Crystal  Symmetry  Theory  Result
SnGe2  P3m1  PET-OMat-S (machine-learned potential)  cell volume 168.4 Å³; number of formula units Z 2
Na3Cu3P2Se4S4  P1  PET-OMat-S+D3(BJ) (machine-learned potential)  unit cell volume 338.3 Å³; number of formula units Z 1; volume per atom 21.14 Å³
LaBiTe  Pnma  r²SCAN+rVV10  unit cell volume (Z = 4) 394.1 Å³
scandium orthoaluminate  Cm  PBEsol  cell volume V (20 atoms) 222.4 Å³
delafossite platinum cobalt oxide  -  r2SCAN  unit cell volume (hexagonal axes, 12 atoms) 122.8 Å³
BiSbSTe2  R3m  PET-OMAD-S+D3(BJ) (machine-learned potential)  unit-cell volume (hexagonal axes) 417.8 Å³; number of formula units Z 3
MgZn3N2I2  Pbca  r²SCAN+rVV10  unit cell volume 1299 Å³; number of formula units Z 8; volume per atom 20.30 Å³
YFeWO6  Pna2_1  r²SCAN+U  unit cell volume (Z = 4) 418.0 Å³
TaCrW2C3  R3m  PBEsol  cell volume V (hexagonal axes) 226.3 Å³; number of formula units Z 3
Hg5SeTe4  I-4  PBEsol  unit cell volume 668.1 Å³; number of formula units Z 2; volume per atom 33.40 Å³
Hf7RuPd16Sn8  Fm-3m  r2SCAN  unit cell volume (128 atoms) 2237 Å³
AcFeNiGe2  I-4m2  r2SCAN  cell volume (10 atoms) 189.8 Å³